Calculated properties

crystal & symmetry & functional & computed absorption onset energy minus bandgap [eV] & direct optical absorption onset E$_{onset}$ at 10 μm⁻¹ [eV] & absorption coefficient at 589 nm from direct transitions [per μm] & ideal PCE at 0.5 μm absorber thickness (direct transitions only) [%] \\
\hline
AuIn2PuO8 & C2/m & r2SCAN shifted to the HSE06 gap & 0.37 & 2.94 & 0.048 & 13.7 \\
Tl$_{3}$Y$_{2}$SbS$_{6}$ & C2/m & r2SCAN+rVV10 shifted to the HSE06 gap & 0.38 & 2.32 & 6.0 & 19.7 \\